Within r2SCAN+U, Li4CoFe3O8 [C2/m] is found to have a ΔHf of -1.82 eV per atom.
Al2Se3 [P1] was studied in HSEsol, where its ΔHf equals -0.98 eV per atom. When Al2Se3 (phase not stated) is measured, the formation enthalpy is -135 kcal/mol (298 K).
BeZnSeTe [P3m1] was studied in r2SCAN (remark: doubtful: it includes the strain energy of another functional's geometry), where its ΔHf equals -0.67 eV per atom.
LiRuGa2 [Fm-3m] was studied in PBEsol, where its ΔHf equals -0.35 eV per atom.
KCd2 [Imma] was studied in r2SCAN, where its ΔHf equals -0.09 eV per atom.
CsRbCoH5 [P21/m] was studied in PBEsol, where its ΔHf equals -0.19 eV per atom.
TaMoCAs [P3m1] was studied in SevenNet-l3i5 (machine-learned potential), where its ΔHf equals -0.18 eV per atom.
Ba7B16O31 [C2] was studied in r2SCAN, where its ΔHf equals -2.85 eV per atom.
Li2BaCu2Si2 [R-3m] was studied in r2SCAN, where its ΔHf equals -0.27 eV per atom.
Within r2SCAN+rVV10, ThOTe [R-3m] is found to have a ΔHf of -2.69 eV per atom.
Within r2SCAN, CaCu4P2 [P4_2/mnm] is found to have a ΔHf of -0.51 eV per atom.
Within r2SCAN, cubic Laves phase GdMg2 is found to have a ΔHf of -0.11 eV per atom.
Cr3Si-type V3Pt was studied in MACE-MPA-0 (machine-learned potential), where its ΔHf equals -0.43 eV per atom.
Within r2SCAN, TaVAl [Cmcm] is found to have a ΔHf of -0.25 eV per atom.
Within r2SCAN, Th2PtAg2Hg [P-6m2] is found to have a ΔHf of -0.47 eV per atom.
Within PET-MAD-S 1.6 (machine-learned potential), ordered AlP0.75As0.25 [R3m] is found to have a ΔHf of -0.70 eV per atom.
LaYIr2P2 [Imm2] was studied in r2SCAN, where its ΔHf equals -1.31 eV per atom.
ordered Na0.25Li0.75Br [Pm-3m] was studied in PET-OMAD-S (machine-learned potential), where its ΔHf equals -1.63 eV per atom.
GdBiI5Br [P-1] was studied in r2SCAN+rVV10, where its ΔHf equals -1.11 eV per atom.
Within r2SCAN, ordered Hg0.5Zn0.5Te [P3m1] is found to have a ΔHf of -0.37 eV per atom.
Within HSE06, K2Mg(SeO3)2 [R-3m] is found to have a ΔHf of -1.59 eV per atom.
Within r2SCAN+rVV10, Rb2Yb5Si12 [P-4m2] (no spin) is found to have a ΔHf of -0.45 eV per atom.
CsRb4AuAs2 [R-3m] was studied in r2SCAN+rVV10, where its ΔHf equals -0.54 eV per atom.
Pt6HgIn5 [P-62m] was studied in r2SCAN+rVV10, where its ΔHf equals -0.50 eV per atom.